Calculated properties

r²SCAN predicts that monoclinic diterbium trioxide (Tb$_2$O$_3$) [C2/m] has a strongest infrared line of 284 cm-1, a strongest infrared line's intensity of 864 km/mol, a total infrared intensity of 4068 km/mol and a highest polar longitudinal frequency of 626 cm-1.
r²SCAN gives tetragonal Na$_2$Li(NH$_2$)$_3$ [P4$_2$/m] a strongest infrared line of 178 cm-1, a strongest infrared line's intensity of 289 km/mol, a total infrared intensity of 2613 km/mol and a highest polar longitudinal frequency of 3499 cm-1.
r²SCAN gives tetragonal CuBO$_2$ [I$\bar{4}$2d] a strongest infrared line of 885 cm-1, a strongest infrared line's intensity of 975 km/mol, a total infrared intensity of 3686 km/mol and a highest polar longitudinal frequency of 1062 cm-1.
r²SCAN+U+rVV10 and HSE06 predicts that RbMnBr3 [P63/mmc] has a strongest infrared line of 193 cm-1, a strongest infrared line's intensity of 192 km/mol, a total infrared intensity of 479 km/mol and a highest polar longitudinal frequency of 220 cm-1.
r²SCAN predicts that Rb₂ThF₆ [P6̄2m, hexagonal] has a strongest infrared line of 332 cm-1, a strongest infrared line's intensity of 650 km/mol, a total infrared intensity of 2050 km/mol and a highest polar longitudinal frequency of 428 cm-1.
r²SCAN gives monoclinic LaAsO$_3$ [P2$_1$/c] a strongest infrared line of 627 cm-1, a strongest infrared line's intensity of 864 km/mol, a total infrared intensity of 4019 km/mol and a highest polar longitudinal frequency of 801 cm-1.
r²SCAN predicts that La6Al2GeS14 [P3] has a strongest infrared line of 252 cm-1, a strongest infrared line's intensity of 1213 km/mol, a total infrared intensity of 12073 km/mol and a highest polar longitudinal frequency of 495 cm-1.
r²SCAN+U and HSE06 gives tetragonal spinel nickel(II) chromite a strongest infrared line of 469 cm-1, a strongest infrared line's intensity of 1847 km/mol, a total infrared intensity of 4507 km/mol and a highest polar longitudinal frequency of 711 cm-1.
r²SCAN gives CuPt-ordered GaAlAs2 [R3m] a strongest infrared line of 359 cm-1, a strongest infrared line's intensity of 467 km/mol, a total infrared intensity of 1059 km/mol and a highest polar longitudinal frequency of 385 cm-1.
r²SCAN+rVV10 and HSE06 predicts that CrPSeS3 [C2/m] has a strongest infrared line of 465 cm-1, a strongest infrared line's intensity of 691 km/mol, a total infrared intensity of 1839 km/mol and a highest polar longitudinal frequency of 604 cm-1.
r²SCAN+rVV10 and r²SCAN predicts that InTe [R3m] has a strongest infrared line of 144 cm-1, a strongest infrared line's intensity of 166 km/mol, a total infrared intensity of 192 km/mol and a highest polar longitudinal frequency of 206 cm-1.
r²SCAN predicts that hexagonal calcium hydroxide chloride (Ca(OH)Cl) [P6$_3$mc] has a strongest infrared line of 659 cm-1, a strongest infrared line's intensity of 452 km/mol, a total infrared intensity of 1412 km/mol and a highest polar longitudinal frequency of 3752 cm-1.
r²SCAN+U and HSE06 predicts that tetragonal Mn$_2$FeF$_6$ [P4$_2$/mnm] has a strongest infrared line of 379 cm-1, a strongest infrared line's intensity of 951 km/mol, a total infrared intensity of 2236 km/mol and a highest polar longitudinal frequency of 511 cm-1.
r²SCAN+rVV10 and r²SCAN gives monoclinic elemental phosphorus (P) [Pm] a strongest infrared line of 268 cm-1, a strongest infrared line's intensity of 3.01 km/mol, a total infrared intensity of 15.8 km/mol and a highest polar longitudinal frequency of 469 cm-1.
r²SCAN gives tetragonal Y$_3$Si$_6$N$_{11}$ [P4bm] a strongest infrared line of 901 cm-1, a strongest infrared line's intensity of 4216 km/mol, a total infrared intensity of 25720 km/mol and a highest polar longitudinal frequency of 1214 cm-1.
r²SCAN gives trigonal Ag$_2$Sc$_2$HfS$_6$ [P$\bar{3}$1m] a strongest infrared line of 222 cm-1, a strongest infrared line's intensity of 4184 km/mol, a total infrared intensity of 6697 km/mol and a highest polar longitudinal frequency of 365 cm-1.
r²SCAN+rVV10 and r²SCAN predicts that rhombohedral KLaTe$_2$ [R$\bar{3}$m] has a strongest infrared line of 113 cm-1, a strongest infrared line's intensity of 496 km/mol, a total infrared intensity of 697 km/mol and a highest polar longitudinal frequency of 165 cm-1.
r²SCAN predicts that orthorhombic Bi$_2$GeO$_5$ [Cmc2$_1$] has a strongest infrared line of 263 cm-1, a strongest infrared line's intensity of 1216 km/mol, a total infrared intensity of 7448 km/mol and a highest polar longitudinal frequency of 861 cm-1.
r²SCAN+U and HSE06 gives rhombohedral NiTi(PO$_4$)$_2$ [R3] a strongest infrared line of 901 cm-1, a strongest infrared line's intensity of 1945 km/mol, a total infrared intensity of 14602 km/mol and a highest polar longitudinal frequency of 1304 cm-1.
r²SCAN+rVV10 and r²SCAN predicts that BaCaMgP2 [Cmc21] has a strongest infrared line of 228 cm-1, a strongest infrared line's intensity of 571 km/mol, a total infrared intensity of 2782 km/mol and a highest polar longitudinal frequency of 377 cm-1.
r²SCAN gives orthorhombic lanthanum aluminium oxide (LaAlO$_3$) [Cmcm] a strongest infrared line of 810 cm-1, a strongest infrared line's intensity of 398 km/mol, a total infrared intensity of 3670 km/mol and a highest polar longitudinal frequency of 904 cm-1.
r²SCAN+U and HSE06 predicts that trigonal CaMnTeO$_6$ [P$\bar{3}$1c] has a strongest infrared line of 489 cm-1, a strongest infrared line's intensity of 3004 km/mol, a total infrared intensity of 6549 km/mol and a highest polar longitudinal frequency of 739 cm-1.
r²SCAN gives triclinic (NH$_4$)$_2$In$_2$B$_2$P$_4$O$_{16}$(OH)$_2$ [P$\bar{1}$] a strongest infrared line of 1088 cm-1, a strongest infrared line's intensity of 3508 km/mol, a total infrared intensity of 31484 km/mol and a highest polar longitudinal frequency of 3623 cm-1.
r²SCAN predicts that rhombohedral BiNb$_3$(PO$_4$)$_6$ [R3] has a strongest infrared line of 916 cm-1, a strongest infrared line's intensity of 11175 km/mol, a total infrared intensity of 54567 km/mol and a highest polar longitudinal frequency of 1252 cm-1.